Computed values

Formula	Space group	experimental value	Method	Remark	Result
orthorhombic MgCaBaSe₃	#63	-	r2SCAN+rVV10	elastically unstable	D_calc 4.32 g/cm³
Sr6N3HBr2	P-3m1	-	DFT (r2SCAN)	-	D_calc 4.40 g/cm³; energy above the lowest-energy combination of other phases 4 meV per atom; E_coh per atom 3.78 eV/atom
ZrTi3S8	R-3m	-	r2SCAN+D3(BJ)	-	D_calc 3.305 g/cm³; mean NN distance 2.438 Å; a-axis lattice constant 6.956 Å; c lattice constant 17.67 Å; mean bond length between the Zr site and its 6 nearest neighbours 2.527 Å
tetragonal Hg₃Mn₂Hf	#123	-	DFT-PBEsol	-	D_calc 13.73 g/cm³; mean NN distance 2.826 Å; a-axis lattice constant 3.253 Å; c lattice constant 10.17 Å; average distance from the Hg site to its first coordination shell 3.010 Å
amorphous Ge46Se54	-	-	r2SCAN+rVV10	a learned potential made the glass	material density 4.67 g/cm³
triclinic WSrBS₅	#2	-	DFT (r2SCAN)	-	D_calc 4.06 g/cm³; energy above the lowest-energy combination of other phases 43 meV per atom; E_coh per atom 4.94 eV/atom
NaCa2Mn2(AsO4)3	I41/acd	NaCa2Mn2(AsO4)3 (manganberzeliite, garnet, Ia-3d): density = 4.46 g/cm³	r2SCAN+U	-	D_calc 4.26 g/cm³; energy above the lowest-energy combination of other phases -27 meV per atom
orthorhombic AlCsGeO₄	#28	-	DFT (r2SCAN)	-	D_calc 4.05 g/cm³; energy above the lowest-energy combination of other phases 37 meV per atom; E_coh per atom 5.23 eV/atom
CrSb2F	I4/mmm	-	DFT (r2SCAN)	-	D_calc 7.15 g/cm³
a-Si₀.₇₈Al₀.₂₂O₀.₇₇N₀.₇₄	-	-	r2SCAN+rVV10	a learned potential made the glass	material density 2.826 g/cm³; Young modulus 168.093 GPa; avg. CN of cations 4.047; average bond length d_avg 1.724 Å; formation energy E_f -1.983 eV/atom
tetragonal Ta₂BeSiO₈	#119	-	DFT (r2SCAN)	-	D_calc 7.43 g/cm³; energy above the lowest-energy combination of other phases 55 meV per atom; E_coh per atom 6.93 eV/atom
orthorhombic SnCa₃Se₄	#47	-	r2SCAN+rVV10	-	D_calc 4.38 g/cm³; energy above the lowest-energy combination of other phases 30 meV per atom; E_coh per atom 4.46 eV/atom
a-Ga₂₆Ge₂₀Se₅₄ (at.%)	-	-	r2SCAN+rVV10	a learned potential made the glass	material density 4.80 g/cm³
cubic Ba2BiTaO6	Fm-3m	-	DFT (r2SCAN)	-	D_calc 7.928 g/cm³; mean NN distance 2.231 Å; a-axis lattice constant 8.605 Å; mean bond length between the Bi site and its 6 nearest neighbours 2.317 Å
orthorhombic InSbSe₃	#36	InSbSe3 (α, orthorhombic): density = 6.07 g/cm³	r2SCAN+rVV10	elastically unstable	D_calc 5.88 g/cm³
rhombohedral Bi₁₂Ca₂Se₇S₁₄	#148	-	r2SCAN+rVV10	-	D_calc 6.38 g/cm³; energy above the lowest-energy combination of other phases 98 meV per atom; E_coh per atom 3.34 eV/atom; Fermi-level density of states 0.49 per eV per atom
a-(Al₂O₃)₀.₁₉₉(ZrO₂)₀.₃₉₇(La₂O₃)₀.₁₇₁(HfO₂)₀.₂₃₃	-	-	r2SCAN+rVV10	a learned potential made the glass	material density 5.866 g/cm³; Young modulus 120.577 GPa; avg. CN of cations 6.063; average bond length d_avg 2.170 Å; formation energy E_f -3.595 eV/atom
monoclinic CoKCsH₃	#12	-	DFT (r2SCAN)	-	D_calc 2.23 g/cm³; energy above the lowest-energy combination of other phases 211 meV per atom; E_coh per atom 2.25 eV/atom; Fermi-level density of states 0.22 per eV per atom
orthorhombic GaCoLu	#62	-	r2SCAN+rVV10	-	D_calc 10.00 g/cm³; energy above the lowest-energy combination of other phases 9 meV per atom; E_coh per atom 4.68 eV/atom; Fermi-level density of states 0.64 per eV per atom
cubic TlKCs₂F₆	#225	-	r2SCAN+rVV10	-	D_calc 5.12 g/cm³; energy above the lowest-energy combination of other phases -35 meV per atom; E_coh per atom 3.75 eV/atom
Ti3Mn2Au	P4/mmm	-	DFT (r2SCAN)	-	D_calc 8.10 g/cm³; E_coh per atom 4.23 eV/atom; Fermi-level density of states 0.77 per eV per atom
cubic Ga₃AlN₄	#215	-	DFT (r2SCAN)	-	D_calc 5.427 g/cm³; mean NN distance 1.914 Å; a-axis lattice constant 4.472 Å; average distance from Ga to its 4 nearest neighbors 1.951 Å; average distance from Al to its 4 nearest neighbors 1.892 Å
a-(Al₂O₃)₀.₆₃₈(HfO₂)₀.₂₇₆(Lu₂O₃)₀.₀₈₆	-	-	r2SCAN+rVV10	a learned potential made the glass	material density 5.117 g/cm³; Young modulus 141.645 GPa; avg. CN of cations 4.991; average bond length d_avg 1.922 Å; formation energy E_f -3.363 eV/atom
cubic GaCu₃	#225	-	DFT (r2SCAN)	-	D_calc 8.872 g/cm³; mean NN distance 2.511 Å; a-axis lattice constant 5.798 Å; mean bond length between the Cu site and its 8 nearest neighbours 2.511 Å
a-(SiO₂)₀.₆₂(Al₂O₃)₀.₁₇₁(Sc₂O₃)₀.₀₉₅(TiO₂)₀.₁₁₄	-	-	a learned potential	-	mass density ρ_m 2.626 g/cm³; atomic number density 72.639 atoms/nm³; cation coordination number (average) 4.380
orthorhombic SnPdS₃	#55	-	r2SCAN+rVV10	-	D_calc 4.47 g/cm³; energy above the lowest-energy combination of other phases 99 meV per atom; E_coh per atom 3.81 eV/atom
orthorhombic Si₂BP	#17	-	r2SCAN+rVV10	-	D_calc 2.63 g/cm³; energy above the lowest-energy combination of other phases 182 meV per atom; E_coh per atom 4.94 eV/atom
Li2AgIn	F-43m	-	DFT (r2SCAN)	-	D_calc 5.61 g/cm³; energy above the lowest-energy combination of other phases -5 meV per atom; E_coh per atom 2.42 eV/atom; Fermi-level density of states 0.31 per eV per atom
ZnPt3O6	Cmmm	-	r2SCAN+rVV10	-	D_calc 11.16 g/cm³; energy above the lowest-energy combination of other phases -35 meV per atom; E_coh per atom 4.61 eV/atom
Ta2NbCoP2S2	R3m	-	DFT-PBEsol	-	D_calc 8.70 g/cm³; energy above the lowest-energy combination of other phases 179 meV per atom; Fermi-level density of states 0.31 per eV per atom
a-(ZrO₂)₀.₇₅(Ta₂O₅)₀.₂₅	-	-	r2SCAN+rVV10	a learned potential made the glass	material density 6.68 g/cm³
Rh5PtAu2Zn4	I4/mmm	-	DFT (r2SCAN)	-	D_calc 13.27 g/cm³; mean NN distance 2.603 Å; a-axis lattice constant 4.203 Å; c lattice constant 19.35 Å; average distance from Pt to its 12 nearest neighbors 2.728 Å; average distance from Rh to its 12 nearest neighbors 2.765 Å